Computed values

When cerussite (lead(II) carbonate) (Pnma, no. 62) is calculated with DFT-r2SCAN, the unit cell volume (20 atoms) is 269.8 Å³.

When Gd3WB7 (Cmcm, no. 63) is calculated with DFT-r2SCAN, the unit cell volume is 537.2 Å³ and the number of formula units Z is 4.

When Ti6WO12 (R-3, no. 148) is calculated with MS1, the unit cell volume (hexagonal axes, Z = 3) is 602.1 Å³ and the volume per atom is 10.56 Å³.

We ran HSE06+D3(BJ) on CeHCl2 (P6_3/mmc, no. 194) and found that its unit cell volume is 167.8 Å³, its number of formula units Z is 2 and its volume per atom is 20.98 Å³.

We ran PBEsol+D3(BJ) on LaSe2 (P21/c) and found that its unit cell volume is 288.6 Å³, its number of atoms in the cell is 12 and its volume per atom is 24.05 Å³.

When ordered MgS0.125Se0.875 (P3m1, no. 156) is calculated with PET-OMat-S (machine-learned potential), the unit cell volume (16 atoms) is 423.1 Å³ and the volume per atom is 26.44 Å³.

When PdPtAuZn (I4/mmm, no. 139) is calculated with vdW-DF2, the unit cell volume is 278.1 Å³ and the number of formula units Z is 4.

When Cs2(N3)I (P4/mbm) is calculated with r2SCAN+rVV10, the unit cell volume is 350.6 Å³ and the number of formula units Z is 2.

When MgScAuCu (F-43m, no. 216) is calculated with revTPSS, the unit cell volume is 272.7 Å³ and the number of atoms in the cell is 16.

When Zr2ZnIn (I4/mmm, no. 139) is calculated with DFT-PBEsol, the unit cell volume is 156.5 Å³, the number of formula units Z is 2 and the volume per atom is 19.56 Å³.

We ran DFT-r2SCAN on Ca3Ni5Ga (I2_12_12_1, no. 24) and found that its unit cell volume (Z = 4) is 564.1 Å³ and its volume per atom is 15.67 Å³.

We ran DFT-PBEsol on ZnSnAsSb (R3m, no. 160) and found that its unit cell volume (hexagonal axes, 12 atoms) is 332.7 Å³.